DFT results

ReB3 (P-3m1, #164), (10-11) slab | r2SCAN | vacuum work function: 4.95 eV
Ta2Ge (I4/mcm, #140), (101) slab, terminated by Ta over Ge | r2SCAN | vacuum work function: 4.06 eV